Computed values

Compound  Space group  Method  Formation energy [eV per atom]
Y<sub>2</sub>CdS<sub>4</sub>  I-4m2  r²SCAN+rVV10  -1.92
RbCuZrSe2S  Cmcm  r²SCAN  -1.39
DyCdGa  P-62m  r²SCAN  -0.61
Cs<sub>3</sub>Er<sub>2</sub>Br<sub>9</sub>  R-3c  r²SCAN+rVV10  -2.17